When the interface of KTaO3 with Ba0.5Pb0.5TiO3 grown on SrTiO3(001) is calculated with a dielectric-dependent hybrid with spin–orbit coupling (remark: this method failed a lab check: barrier for electrons), the ΔEc (second layer relative to the first layer) is -0.119 eV. When electrons in AuN2Te in P-1 is calculated with HSE06 with spin–orbit coupling, the peak relaxation-time-normalized power factor at 300 K is 24 ×10¹⁰ W/(m K² s), the peak relaxation-time-normalized power factor at 600 K is 51 ×10¹⁰ W/(m K² s) and the peak relaxation-time-normalized power factor at 900 K is 69 ×10¹⁰ W/(m K² s). When nitrogen on the oxygen site paired with silicon on the scandium site in cubic Sc2O3 in Ia-3, cubic is calculated with DFT-HSE06, the spin magnetic moment in the -2 charge state is 0 μB. When a film of cubic CdS (110) on tetragonal InGaP2 (100) [zincblende (110)], fit 3 is calculated with DFT-HSE06 (remark: this method missed its lab check), the ΔEv (film relative to the substrate) is -1.17 eV and the ΔEc (film relative to the substrate) is -0.86 eV. When RhAgF6 in Fm-3m, cubic is calculated with DFT-HSE06, the calculated energy gap is 0.77 eV. We ran PBEsol+DMFT on Pt2CoZr(100) in I4/mmm, tetragonal (5.8-Å-thick slab) and found that its maximum long-time d-shell magnetic moment in the paramagnetic phase is 1.871 μB and its largest unscreened (instantaneous) d-shell local moment is 1.974 μB. We ran DFT-r2SCAN on Pd2YLaAs2 in P-3m1, trigonal and found that its stiffness coefficient c11 is 197 GPa, its stiffness coefficient c12 is 105 GPa, its stiffness coefficient c13 is 59.3 GPa, its stiffness coefficient c33 is 135 GPa, its stiffness coefficient c44 is 36.6 GPa and its stiffness coefficient c14 is 9.2 GPa. We ran DFT-PBEsol on RbLi2SbCl6 in R-3 and found that its second-order elastic constant C33 is 23.75 GPa, its second-order elastic constant C44 is 5.18 GPa, its Poisson's ratio (Voigt–Reuss–Hill average) is 0.284, its polycrystalline P-wave velocity is 3.190 km s⁻¹, its polycrystalline shear wave velocity is 1.752 km s⁻¹ and its θD from the mean sound velocity is 190.1 K.